Simulation summary

At the r2SCAN with HSE06 band edges level, a ZrRh3/3C-SiC (110) Schottky junction (remark: this method failed its lab check) shows a barrier height ΦBn of 0.70 eV and a barrier height ΦBp of 1.52 eV.